Computed values

intermetallic CaLaAu3 [Cmcm] | r2SCAN | bulk modulus: 67 GPa
CoSnCl4F2 [P-1] | PBEsol | mean distance from Cl to its 2 nearest neighbours: 2.411 Å
intermetallic YZn3Ga [I4mm] | r2SCAN | formation energy: -0.46 eV per atom
Mg2C3 [C2/m] | r2SCAN | hole mass (at 27° from the normal to the ab plane): 0.59 m_e | hole mass (along b): 2.1 m_e | hole mass (at 27° from a): 4.1 m_e
TaMo3Ga2C2 [P3m1] | r2SCAN | interband ε2 (0.5 eV): 39 | interband ε2 (0.75 eV): 33 | interband ε2 (1 eV): 44 | interband ε2 (1.25 eV): 38 | interband ε2 (1.5 eV): 24 | interband ε2 (2 eV): 16
zirconium beryllium boride (Zr3BeB5) [R32] | r2SCAN | formation energy: -0.94 eV per atom
francium mercury tin sulfide (Fr2Hg3Sn2S8) [P-1] | r2SCAN+rVV10 | mean Bader charge (Fr): 0.85 e | mean Bader charge (Hg): 0.53 e | mean Bader charge (Sn): 1.58 e | mean Bader charge (S): -0.81 e
SiOF2 [Pnna], electrons | r2SCAN with spin–orbit coupling | Seebeck coefficient at 900 K (doping 1e+18 per cm³): -577 μV/K | Seebeck coefficient at 900 K (doping 1e+19 per cm³): -380 μV/K | Seebeck coefficient at 900 K (doping 1e+20 per cm³): -193 μV/K
scandium dioxide [C2/m], S replacing O, 4i site at (0.4, 0, 0.55), in equilibrium with the host's decomposition products | r2SCAN with HSE06 band edges | formation energy with Fermi level at valence band top (charge +2): 6.06 eV | formation energy with Fermi level at valence band top (charge +1): 7.80 eV | formation energy with Fermi level at valence band top (charge 0): 9.06 eV
a-Si0.54H0.46 (density 2.156 g/cm³) | r2SCAN with HSE06's shift (remark: a learned potential made the glass; this method failed a lab check: refractive index) | refractive index at 633 nm: 3.467
Ba2Pd6GaB [R-3m] | r2SCAN | quadrupole coupling size (Pd): 120 MHz | highest NQR line (Pd): 35.5 MHz | field gradient Vzz (Ga): -13.8 ×10²¹ V/m² | field gradient's asymmetry (Ga): 0.00 | quadrupole coupling size (Ga): 57.0 MHz | highest NQR line (Ga): 28.5 MHz
MoMn4Zn [F-43m] | r2SCAN | largest spin moment within a sphere: 2.31 μB | best other order less best altermagnet: -28 meV per magnetic atom